First-principles data

[r2SCAN+rVV10] Rb3Ca2CuCl9 (No. 12): hull distance = 39 meV atom⁻¹, cohesive energy Ec = 3.73 eV/atom, D_calc = 2.90 g/cc
[r2SCAN+U] K2CeCoO4 (No. 82): hull distance = 130 meV atom⁻¹, D_calc = 4.08 g/cc
[r2SCAN+rVV10] GaBrCl (No. 12): hull distance = 13 meV atom⁻¹, cohesive energy Ec = 2.99 eV/atom, D_calc = 3.55 g/cc
[r2SCAN+rVV10] CsAuSe4 (Cmcm): hull distance = 64 meV atom⁻¹, cohesive energy Ec = 2.98 eV/atom, D_calc = 5.21 g/cc, formation energy per atom including spin-orbit coupling = -0.413 eV/atom